According to r2SCAN+rVV10, amorphous Si0.67B0.19Al0.14O1.835 (remark: a learned potential made the glass; the cells have voids) has a longitudinal sound velocity of 5.52 km s⁻¹ and a transverse sound velocity of 3.33 km s⁻¹.

At the r2SCAN+rVV10 shifted to the HSE06 gap level, tetragonal Rb2TlVSe4 (I-42m) shows a RI (long-wavelength limit) of 2.47, an optical dielectric constant of 6.10, a refractive index at 589 nm of 2.89, an optical anisotropy Δn in the long-wavelength limit of 0.478, a Δn at 589 nm of 0.897 and a direct-transition absorption onset at α = 1 × 10⁴ cm⁻¹ of 2.36 eV.

At the r2SCAN shifted to the HSE06 gap level, FrPuSbO6 (C2/m) shows a calculated optical absorption onset relative to E_g of 0.37 eV, a direct-transition absorption onset at α = 10 × 10⁴ cm⁻¹ of 3.16 eV, a direct contribution to the absorption coefficient at 589 nm of 0.032 per μm and a limiting efficiency of a 0.5-micrometre-thick solar cell based on the direct absorption spectrum of 10.6 %.

According to r²SCAN, Dy3CoGaSe7 (P63) has a net moment of the non-4f electrons of 0.00 μB per formula unit.

At the r2SCAN with HSE06 band edges level, a Ni_Si center in 21R-SiC (crystallographic site 3a located at 0, 0, 0.24) shows a zero-phonon line for hole capture in charge state -1 of 1.48 eV, a relaxation energy E_rel (hole capture, initial charge -1) of 0.25 eV, a mean phonon energy of the q → q + 1 hole-capture transition with q = -1 of 88 meV, a S (Huang–Rhys, lower bound) for h⁺ capture at q = -1 of 2.8, a classical barrier for nonradiative hole capture in charge state -1 of 1.53 eV and a free-to-bound emission peak (radiative hole capture, initial q = -1) of 1.23 eV.

At the LDA level, orthorhombic KNa2P (Pmmn) shows a softest optical mode frequency at q = 0 (negative if unstable) of 57.30 1/cm.

At the optPBE-vdW level, cubic NpIn3 (Pm-3m) shows a volume per atom of 25.3 Å3/atom.

At the r2SCAN+rVV10 with HSE06 band edges level, Cr on Mg's site in Mg4Se3S (Pmn21) (site 2a at 0 0.15 0) shows a transition level ε(2+/+) measured from the VBM of 0.34 eV, a transition level ε(2+/+) measured down from the CBM of 3.52 eV, a transition level ε(+/0) measured from the VBM of 1.38 eV, a transition level ε(+/0) measured down from the CBM of 2.48 eV, a transition level ε(0/-) measured from the VBM of 2.96 eV and a transition level ε(0/-) measured down from the CBM of 0.90 eV.

According to BLYP, a Ta_Ti center in lithium niobate-type MgTiO3 (1 out of 8) has a total spin moment m_s of the cell of 0.996 Bohr magnetons and a highest spin magnetic moment among all atomic sites of 0.166 Bohr magnetons.

At the r²SCAN level, tetragonal Ti6ZnAl (P4/mmm) shows a C_abs/V of a small sphere in water (400–700 nm) of 14 μm²/μm³ and a C_abs/V of a small sphere in water (700–1350 nm) of 4.5 μm²/μm³.

According to r²SCAN, Y4ScAg (P4/mmm) has an imaginary dielectric function ε_2 (interband only) at 3 eV of 9.4 and an imaginary dielectric function ε_2 (interband only) at 5 eV of 5.0.

At the r2SCAN+rVV10 with HSE06 band edges level, Fm-3m Ac(110) on I-42d ZnSiAs2(110) (remark: this method failed a lab check: a barrier's change between two metals on one substrate) shows a Schottky barrier to the conduction band of 0.76 eV and a Schottky barrier to the valence band of 0.94 eV.

According to HSE06, Y on Ge's site next to a vacancy of O in α-quartz GeO2 (P3121) (remark: the host may rearrange around Y_Ge–v_O(-1); Y_Ge can rearrange into a lower defect) has a complex binding energy (Fermi energy at the conduction band edge, > 0 is attractive) of 0.35 eV.

According to r²SCAN, tetragonal Ca7Ni4Si13 (P4/m) has a reflectance at 450 nm of 51 %, a reflectance at 550 nm of 53 %, a reflectance at 633 nm of 53 % and a reflectance at 650 nm of 53 %.

According to r2SCAN+rVV10, amorphous Zr0.65Ti0.22Bi0.13O1.935 (remark: a learned potential made the glass) has a specific mass of 5.70 g/cm³.

At the r²SCAN level, orthorhombic TiTaSi (Fmmm) shows a volumetric mass density of 9.04 g/cm³, a formation energy with respect to competing phases of -11 meV atom⁻¹, a cohesive energy of 6.46 eV/atom and a density of states at the Fermi energy of 0.59 per eV per atom.

At the HSE06 level, Cr on Hf's site in amorphous HfO2 (mean over sites) (remark: this method missed its lab check; a learned potential made the glass) shows an ε_vert(-1→0) − E_VBM of 0.54 eV, a vertical CTL (-1 → 0) depth from the CBM of 5.07 eV, an ε_vert(-1→-2) − E_VBM of 5.46 eV, a vertical CTL (-1 → -2) depth from the CBM of 0.16 eV, an ε_vert(-2→-1) − E_VBM of 2.17 eV and a vertical CTL (-2 → -1) depth from the CBM of 3.45 eV.

At the r2SCAN+rVV10 level, CsMg4Sb2P (P4/mmm) shows a B_0 of 29 GPa.

At the r²SCAN level, orthorhombic RhPdP (Pnma) shows a mean ε2 over 800–2500 nm (interband only, no Drude term) of 30.

According to HSE06, rhombohedral MoB3 (R-3m) (+2.4% equibiaxial strain in (0001), other strain components zero) has a softest optical mode frequency at q = 0 (negative if unstable) of 246.8 1/cm.

At the r²SCAN level, monoclinic Sr3B6O11F2 (P2_1) (remark: signs depend on the cell's orientation) shows an electro-optic tensor element r32 of 0.22 pm/V and an electro-optic tensor element r43 of 0.20 pm/V.

At the r²SCAN level, Ca2MnSe3 (Pnma) shows an EFG V_zz (Mn) of -1.12 ×10²¹ V/m², a Mn quadrupolar asymmetry parameter η_Q of 0.19, an absolute value of eQV_zz/h at the manganese nucleus of 8.94 MHz and a frequency of the uppermost Mn NQR line of 2.66 MHz.

At the r2SCAN+rVV10 level, Na6MnSe4 (P63mc) shows an rms thermal displacement of Na atoms parallel to c at 298 K of 0.170 Å, an rms thermal displacement of Na atoms normal to the c axis at 298 K of 0.160 Å, an rms thermal displacement of Mn atoms parallel to c at 298 K of 0.126 Å, an rms thermal displacement of Mn atoms normal to the c axis at 298 K of 0.117 Å, an rms thermal displacement of Se atoms parallel to c at 298 K of 0.137 Å and an rms thermal displacement of Se atoms normal to the c axis at 298 K of 0.129 Å.

According to r²SCAN, Ga5P3Te2S (Pmm2) has a vibrational free energy at 50 K of 37 meV atom⁻¹, a vibrational free energy at 100 K of 34 meV atom⁻¹, a vibrational free energy at 200 K of 16 meV atom⁻¹, a vibrational free energy at 298 K of -11 meV atom⁻¹, a vibrational free energy at 600 K of -137 meV atom⁻¹ and a vibrational free energy at 1000 K of -363 meV atom⁻¹.

According to r²SCAN, Ba2InGa4Al3 (P-4m2) has a ρλ along the worst axis of 65.8 ×10⁻¹⁶ Ω m².

According to r²SCAN, Ca_Ga–Sc_Ga in GaN has a transition level ε(+/0) measured from the VBM of -0.19 eV and a transition level ε(0/-) measured from the VBM of 0.14 eV.

According to r²SCAN, Ni3In (P63/mmc) (+4.5% biaxial strain in the (11-20) plane) has a unit-cell edge length a of 5.425 Å, a c of 4.373 Å, a volumetric mass density of 9.034 g/cm³, an average nearest-neighbor distance of 2.494 Å, a minimum first-shell distance around Ni of 2.469 Å and a maximum first-shell bond length around nickel of 2.959 Å. Experimentally, unstrained Ni3In (Ni3Sn type, P63/mmc) has a = 5.32, c = 4.24 Å.

According to r²SCAN, cubic Nb3Bi (Pm-3n) has a reflectance at 450 nm of 54 %, a reflectance at 550 nm of 59 %, a reflectance at 633 nm of 57 % and a reflectance at 650 nm of 57 %.

According to r2SCAN + SOC, NaTl2V3F12 (R-3m) has a magnetization due to electron spin of 0.25 T.

At the r2SCAN+rVV10 level, monoclinic NiCoMnSe3 (P2_1/m) shows a Ni 3d PDOS at E_F (states/eV/Ni atom) of 0.51, a Co 3d PDOS at E_F (states/eV/Co atom) of 0.68, a Mn 3d PDOS at E_F (states/eV/Mn atom) of 0.14 and a Se 4p PDOS at E_F (states/eV/Se atom) of 0.26.

At the r²SCAN level, orthorhombic MnAu5 (Cmmm) (remark: doubtful: it includes the strain energy of another functional's geometry) shows a ΔH_f of -0.14 eV/atom.

According to r²SCAN, monoclinic TeSe3O9 (Cc) has an optical dielectric constant of 3.91, an ε_ionic of 8.86, a real part of the refractive index of 1.98, a linear birefringence of 0.079, an optical reflectivity at photon energies below E_g of 0.108 and an electronic polarisability of 22.7 Å³ per formula unit.